LaMnC [P4₂/nnm, no. 134] / DFT (r2SCAN) / formation enthalpy: -0.18 eV per atom
Ta7Ni16Be6 [Fm-3m] / DFT (r2SCAN) / formation enthalpy: -0.33 eV per atom
ScCo6Ge6 [P6/mmm] / DFT (r2SCAN) / formation enthalpy: -0.21 eV per atom
UN [Fm-3m], no spin / DFT-PBE / formation enthalpy: -1.24 eV per atom [measured: UN (Fm-3m): formation enthalpy = -70.6 kcal/mol (298 K)]